Computed values

Task: estimate the PBEsol result for rhombohedral Mg2PbHg4S7 [R3m].
Answer: unit cell volume (hexagonal axes, 42 atoms) 1081 Å³ and volume per atom 25.74 Å³

Task: estimate the r2SCAN result for orthorhombic NH4(HF)2F [Imm2].
Answer: unit-cell volume 170.6 Å³ and number of formula units Z 2